| formula | space group | functional | result |
|---|---|---|---|
| Au4NiIn2Sn | Pmm2 | PET-OMat-S (machine-learned potential) | unit-cell volume (8 atoms) 162.1 Å³; volume per atom 20.26 Å³ |
| Mg₂Zn₃SSe₄ | R3m, #160 | PET-OMat-S (machine-learned potential) | unit cell volume (hexagonal axes) 725.7 Å³; number of atoms in the cell 30; volume per atom 24.19 Å³ |
| NiCu₂ | Cmcm, #63 | r2SCAN-L | cell volume 136.2 Å³; number of atoms in the cell 12; volume per atom 11.35 Å³ |
| LaTaO₄ | P-4m2, #115 | LDA | unit cell volume (6 atoms) 72.06 Å³ |
| HfVPd₂Ni₄Ge₄ | I4mm, #107 | PBEsol | conventional cell volume (Z = 2) 329.7 Å³ |
| Ta₄Ni₅Ir₃ | C2/m, #12 | MACE-MPA-0 (machine-learned potential) | unit cell volume 337.8 Å³; number of formula units Z 2 |
| PtPdSi2 | P21/m | LDA | conventional cell volume (Z = 2) 116.6 Å³ |
| LiTaO₃ | P2₁3, #198 | r2SCAN | unit cell volume (Z = 4) 213.4 Å³ |
| 6H-B phase of Ba₃NiSb₂O₉ | - | BLYP | volume of the conventional unit cell 450.6 Å³; number of atoms in the cell 30 |
| Mn₂SeTe | Cm, #8 | PET-OMat-S (machine-learned potential) | volume of the conventional unit cell 231.7 Å³; number of formula units Z 2; volume per atom 28.96 Å³ |
| SnVO3F | P21 | r2SCAN+rVV10 | volume of the conventional unit cell (72 atoms) 820.1 Å³ |
| RbLi₃BeO₃ | Cmcm, #63 | r2SCAN | unit cell volume 334.1 Å³; number of atoms in the cell 32; volume per atom 10.44 Å³ |